Calculated properties

crystal	symmetry	theory	strongest IR peak position [1/cm]	infrared intensity I_IR of the strongest IR-active phonon [km/mol]	sum of IR intensities [km/mol]	highest polar longitudinal optical phonon frequency [1/cm]
monoclinic WNa3KO5	C2/m, monoclinic	r2SCAN	581	980	4491	858
monoclinic Ba3Si4P6	P2_1/m, monoclinic	r2SCAN	452	855	5680	502
jervisite (ScNaSi2O6)	-	r2SCAN	901	1425	8355	1150
B-type scandia	-	r2SCAN	327	1359	5498	739